Computed values

crystal	symmetry	case	functional	result
KAsP2O8	P-3	-	r2SCAN shifted to the HSE06 gap	ordinary-ray index of refraction at a wavelength of 589 nm 1.63; index of refraction along c at a wavelength of 589 nm 1.68
Na2Li(NH2)3	P4_2/m	Mg_Li, assuming phase equilibrium with the bulk decomposition products	r2SCAN with HSE06 band edges	formation energy at the VBM for charge state +1 -2.70 eV; formation energy at the VBM for charge state 0 1.26 eV
NbAs2	C2/m	+1% biaxial strain parallel to (001)	optPBE-vdW	lowest q = 0 optical phonon frequency ν_opt (minus sign if imaginary) 124.5 1/cm
Al0.9375Ga0.0625As/GaAs0.9375P0.0625 on GaAs(001)	-	-	HSE06 + SOC	electron barrier from the first layer into the second layer -0.084 eV; hole barrier from the first layer into the second layer -0.530 eV; calculated band gap of the first layer 1.968 eV; calculated band gap of the second layer 1.354 eV
CrVSe4	P2/m	-	r2SCAN+rVV10	mean atomic volume 20.9 Å³/atom
D8m Mo5Si3	-	dilute C_Si	r2SCAN	solution enthalpy at the solid solubility limit 2.46 eV; solute relaxation volume -6.1 Å³ per solute atom
Cu3FeS4	P-43m	-	r2SCAN + SOC	Cu orbital moment for magnetization along the a axis 0.010 μB; Fe orbital moment for magnetization along the a axis 0.013 μB; S orbital moment for magnetization along the a axis 0.003 μB
LaAu8Ga4	I4/mmm	-	r2SCAN	energy width ΔE of the hyperbolic window 0.00 eV; average interband contribution to Im(ε) in the 800–2500 nm range 55